First-principles data

At the PBEsol level, a sulfur-for-oxygen substitution (SO) (site 2 of 3) in double perovskite LiLa2MoO6 (1 in 24) shows a total magnetic moment per cell of 4 Bohr magnetons and a maximum site-projected spin moment of 0.619 Bohr magnetons.

At the r2SCAN level, Fe4 Ni1 Pd2 Pt2 (C2/m, #12) shows a number of electrons in occupied 3d states per Fe atom of 6.5, a centroid of the occupied Fe 3d PDOS (EF = 0) of -3.35 eV, a number of electrons in occupied 3d states per Ni atom of 8.8, a centroid of the occupied Ni 3d PDOS (EF = 0) of -2.18 eV, a number of electrons in occupied 4d states per Pd atom of 9.3 and a centroid of the occupied Pd 4d PDOS (EF = 0) of -3.45 eV.

At the r2SCAN level, Ba2SrGa2 (P-3m1) shows a shortest Sr–Ga bond length of 3.35 Å and a shortest Ba–Ga bond length of 3.41 Å.

According to r2SCAN, β-NaFeO2-type LiFeO2 has an antiferromagnetic-to-paramagnetic transition temperature of 843 K, a T_ord (mean field) of 1320 K, a paramagnetic Curie temperature θp of -1280 K, an energy span of the magnon dispersion of 150 meV, a maximum spin wave speed c_max of 46 km/s and a minimum spin-wave velocity of 35 km/s. When LiFeO2 (tetragonal, I41/amd) is measured, the Néel temperature is 315 K (approximate).

According to r2SCAN, B4 Ga3 O12 Sr1 (R32, #155) has an elastic constant C11 of 317 GPa, an elastic constant C12 of 186 GPa, an elastic constant C13 of 103 GPa, an elastic constant C33 of 193 GPa, an elastic constant C44 of 53.0 GPa and an elastic constant C14 of 14.7 GPa.

At the r2SCAN level, Mg1 Sn3 (I4/mmm, #139) shows a ρλ along the worst axis of 9.79 ×10⁻¹⁶ Ω m².

According to r2SCAN, Al6 Fe6 Zr1 (Immm, #71) has an elastic constant C11 of 298 GPa, an elastic constant C12 of 23.5 GPa, an elastic constant C13 of 64.2 GPa, an elastic constant C22 of 321 GPa, an elastic constant C23 of 17.7 GPa and an elastic constant C33 of 308 GPa.

At the HSE06 level, O9 Ti4 Tl2 (C2/m, #12) shows a computed E_gap of 3.8 eV.